We ran r²SCAN on tetragonal Rh2HfGa (space group P4/mmm) and found that its real part of the dielectric function at 633 nm is 12 and its imaginary part of the dielectric function at 633 nm is 19.
We ran r²SCAN on YZrZn3 (space group Cmcm) and found that its real part of the dielectric function at 633 nm is -5.6 and its imaginary part of the dielectric function at 633 nm is 12.
We ran r²SCAN on tetragonal Mo2NiB2 (space group P4/mbm) and found that its real part of the dielectric function at 633 nm is -0.42 and its imaginary part of the dielectric function at 633 nm is 26.
When orthorhombic Y6Pd5Zn (space group Cmmm) is calculated with r²SCAN, the real part of the dielectric function at 633 nm is -4.5 and the imaginary part of the dielectric function at 633 nm is 8.4.